First-principles data

An ultrathin sheet of CdF2 was studied in GGA-PBEsol, where its E_vac − E_VBM equals 8.69 eV.
Within r²SCAN, monoclinic Zn2CoY2 [C2/m, #12] is found to have a net magnetization of 0.00 μB/atom.
monoclinic Ru2NaCsO8 [C2/m, #12] was studied in r²SCAN, where its me* (14° from a*) equals 7.8 m0, its electron mass parallel to the b-axis equals 9.7 m0 and its electron effective mass along a direction 14° from [001] equals 16 m0.
tetragonal ZnCa2Sr [P4mm, #99] was studied in r²SCAN, where its atomic volume equals 36.0 Å3/atom.
Li2B4O7 [I41cd] (at 600 K) was studied in r²SCAN, where its intragrain lattice thermal conductivity along a for a grain size of 100 nm equals 2.2 W/m-K, its lattice thermal conductivity along the b axis within a single 100 nm grain equals 2.2 W/m-K and its lattice thermal conductivity along the c axis within a single 100 nm grain equals 1.6 W/m-K.
Within HSE06 + spin-orbit coupling, p-type conduction in monoclinic TcO3F [P2_1/c, #14] (remark: The holes are so heavy that they may hop rather than move in bands, which the calculation assumes) is found to have a Seebeck coefficient S at room temperature and doping concentration 1e+18 cm⁻³ of 749 μV/K, a Seebeck coefficient S at room temperature and doping concentration 1e+19 cm⁻³ of 551 μV/K, a Seebeck coefficient S at room temperature and doping concentration 1e+20 cm⁻³ of 354 μV/K and a Seebeck coefficient S at room temperature and doping concentration 1e+21 cm⁻³ of 170 μV/K.
rhombohedral Pt8MgSr3 [R3m, #160] was studied in r²SCAN, where its C11 equals 213 GPa, its C12 equals 105 GPa, its C13 equals 95.7 GPa, its C33 equals 231 GPa, its C44 equals 48.6 GPa and its C14 equals -6.0 GPa.
Within BEEF-vdW, the (010) face of monoclinic Au2Ca3Sr4 [C2/m, #12] (4.1 Å film) (remark: doubtful: it includes the strain energy of another functional's geometry) is found to have a surface formation energy of 0.44 J m-2.
Within r²SCAN+U, monoclinic NbCeRa2O6 [C2/m, #12] is found to have a nearest-neighbour Nb–O distance of 2.00 Å, a nearest-neighbour Ce–O distance of 2.36 Å and a nearest-neighbour Ra–O distance of 2.90 Å.
triclinic Ti6CCl12 [P1, #1] was studied in r²SCAN+U shifted to the HSE06 gap, where its calculated offset of the absorption onset above the band gap equals 0.03 eV, its lowest photon energy with direct absorption coefficient α_dir ≥ 10 μm⁻¹ equals 2.28 eV, its direct-transition absorption coefficient α(589 nm) equals 2.8 per μm and its ideal PCE at 0.5 μm absorber thickness (direct transitions only) equals 21.5 %.
tetragonal IrRu2HfB [P4/mmm, #123] was studied in r²SCAN, where its reflectivity (450 nm) equals 50 %, its reflectivity (550 nm) equals 44 %, its reflectivity (633 nm) equals 44 % and its reflectivity (650 nm) equals 44 %.
YIn3Se4 [R-3m] was studied in r²SCAN+rVV10 shifted to the HSE06 gap, where its refractive index in the long-wavelength limit equals 3.35, its ε_inf equals 11.3, its n at 589 nm equals 3.40, its long-wavelength birefringence equals 0.404, its optical birefringence at 589 nm equals 0.734 and its lowest photon energy with direct absorption coefficient α_dir ≥ 1 μm⁻¹ equals 1.13 eV.
tetragonal Ca4Cs4SbPAs2 [I4mm, #107] was studied in r²SCAN, where its calculated E_gap equals 2.02 eV.
Within r²SCAN+rVV10, orthorhombic Bi2Ba3O [Pbam, #55] is found to have an elastic shear modulus of 19.4 GPa, a modulus of elasticity of 48.4 GPa, a ν of 0.25, a density of 6.69 g/cc, a bulk modulus B of 32.2 GPa and a universal elastic anisotropy index of 0.15.
Rb3Nd2TbS6 [C2/m] was studied in HSE (remark: 4f levels left out), where its calculated E_gap equals 3.14 eV.
BiMnSe3 [P21/m] was studied in GGA-PBEsol, where its lattice parameter a equals 5.984 Å, its b-axis lattice constant equals 3.638 Å, its lattice constant c equals 10.59 Å, its density equals 7.216 g/cc, its mean nearest-neighbour (NN) spacing equals 2.589 Å and its lattice parameter β (conventional cell) equals 91.47 deg.
orthorhombic Ga2CuCa [Cmcm, #63] was studied in r²SCAN, where its C11 equals 133 GPa, its C12 equals 54.4 GPa, its C13 equals 63.1 GPa, its C22 equals 74.3 GPa, its C23 equals 5.6 GPa and its C33 equals 120 GPa.
Within r²SCAN, the (001) face of monoclinic In2Zn3O6 [P2_1/m, #11] (terminated by 3 O, with 3 Zn beneath, from the bulk band edges) is found to have an E_vac − E_VBM of 6.40 eV.
Within r²SCAN, monoclinic Ga4Ag2Ba3 [C2/m, #12] is found to have an E_f of -0.37 eV/atom.
monoclinic CaSr6Ba2 [C2/m, #12] was studied in r²SCAN, where its cohesive energy equals 1.86 eV/atom and its density equals 2.75 g/cc.
Within r²SCAN, orthorhombic Ni2CdCa2 [Immm, #71] is found to have a DOS within ~0.2 eV of EF of 0.513 states/eV per atom.
Within r²SCAN+U, monoclinic NpEu2SrO6 [C2/m, #12] is found to have an electron occupation of the 5f subshell per neptunium atom of 3.6, an occupied Np 5f band center relative to the Fermi level of -2.13 eV, an electron occupation of the 2p subshell per oxygen atom of 4.8 and an occupied O 2p band center relative to the Fermi level of -3.48 eV.
Within r²SCAN+U, PbGaNpCl6 [P-31c] is found to have an absolute value of the spin moment μS at the Np site (SOC included) of 3.57 Bohr magnetons and a net spin magnetic moment including spin–orbit interaction of 3.88 μB per formula unit.
The (001) face of monoclinic GdLa15O24 [C2, #5] (LaO2-terminated, with O beneath, from the bulk band edges) was studied in r²SCAN, where its E_vac − E_CBM equals 0.56 eV.